cubic CuZnSn in #216 by r2SCAN → reflectance dip wavelength 610 nm, reflectance at the dip 44 %
RuBe2 in P63/mmc by r2SCAN → reflectance dip wavelength 400 nm, reflectance at the dip 54 %
tetragonal VFe₅Al₂ in #139 by r2SCAN → reflectance dip wavelength 660 nm, reflectance at the dip 52 %
tetragonal TiV₄Mo₅ in #123 by r2SCAN → reflectance dip wavelength 430 nm, reflectance at the dip 55 %
orthorhombic LaCuZn₂Al in #44 by r2SCAN → reflectance dip wavelength 640 nm, reflectance at the dip 51 %
cubic PuRu₃C in #221 by r2SCAN → reflectance dip wavelength 440 nm, reflectance at the dip 46 %
tetragonal cobalt(II) selenide in #129 by r2SCAN+rVV10 → reflectance dip wavelength 500 nm, reflectance at the dip 33 %
orthorhombic BiZr₄Te₃ in #59 by r2SCAN+rVV10 → reflectance dip wavelength 410 nm, reflectance at the dip 39 %
tetragonal Ca₂Au₄ZnGe₃ in #115 by r2SCAN → reflectance dip wavelength 630 nm, reflectance at the dip 51 %
orthorhombic MnNiZn in #44 by r2SCAN → reflectance dip wavelength 580 nm, reflectance at the dip 42 %
tetragonal Ga₂BiSb in #122 by r2SCAN+rVV10 → reflectance dip wavelength 510 nm, reflectance at the dip 39 %
V3Te4 in C2/m by r2SCAN → reflectance dip wavelength 700 nm, reflectance at the dip 32 %
tetragonal CaZn₆Al in #123 by r2SCAN → reflectance dip wavelength 520 nm, reflectance at the dip 61 %
Ca4Ni3Zn in Pmm2 by r2SCAN → reflectance dip wavelength 500 nm, reflectance at the dip 52 %
Mg2Ir2AgZn5 in P4/mbm by r2SCAN → reflectance dip wavelength 410 nm, reflectance at the dip 46 %
cubic lead metastannate in #227 by r2SCAN → reflectance dip wavelength 740 nm, reflectance at the dip 13 %
Sc2Pd3Sn in P-3m1 by r2SCAN → reflectance dip wavelength 480 nm, reflectance at the dip 32 %
hexagonal CaNi₆Sb₄ in #187 by r2SCAN → reflectance dip wavelength 410 nm, reflectance at the dip 41 %
monoclinic La₂IrAgZn in #11 by r2SCAN → reflectance dip wavelength 460 nm, reflectance at the dip 46 %
hexagonal Zr₆NiZn₂ in #189 by r2SCAN → reflectance dip wavelength 700 nm, reflectance at the dip 52 %
rhombohedral Ba₂Pd₃Cu in #166 by r2SCAN → reflectance dip wavelength 740 nm, reflectance at the dip 45 %
tetragonal Ba₅Mg₄Ag in #123 by r2SCAN → reflectance dip wavelength 740 nm, reflectance at the dip 40 %
tetragonal SrScMg₂ in #123 by r2SCAN → reflectance dip wavelength 600 nm, reflectance at the dip 49 %
rhombohedral La₆Rh₂IrPt in #146 by r2SCAN → reflectance dip wavelength 570 nm, reflectance at the dip 43 %
monoclinic Nb₂V₄Si₃C₃ in #15 by r2SCAN → reflectance dip wavelength 430 nm, reflectance at the dip 42 %
rhombohedral YZr₃Ru₄ in #166 by r2SCAN → reflectance dip wavelength 500 nm, reflectance at the dip 46 %
rhombohedral Sc₄NiIrCu₂ in #166 by r2SCAN → reflectance dip wavelength 400 nm, reflectance at the dip 31 %
rhombohedral Ti₃IrS₆ in #148 by r2SCAN → reflectance dip wavelength 490 nm, reflectance at the dip 31 %
rhombohedral BaSrIrCu in #160 by r2SCAN+rVV10 → reflectance dip wavelength 560 nm, reflectance at the dip 39 %
hexagonal Nb₄GaSnC₂ in #187 by r2SCAN → reflectance dip wavelength 490 nm, reflectance at the dip 46 %
hexagonal LaHfPd₄Al₂ in #187 by r2SCAN → reflectance dip wavelength 540 nm, reflectance at the dip 32 %
Ti2MnAu in P4/mmm by r2SCAN → reflectance dip wavelength 490 nm, reflectance at the dip 45 %